Computed values

Compound; Symmetry; Method; Result
Ca3SiO; Imma; DFT-r2SCAN; mean longitudinal polar phonon 36 meV
orthorhombic Zr3Ir2Cu; Cmmm; DFT-r2SCAN; "states at the Fermi level per eV per atom of its element (Zr 4d) 0.66; states at the Fermi level per eV per atom of its element (Ir 5d) 0.53; states at the Fermi level per eV per atom of its element (Cu 3d) 0.12"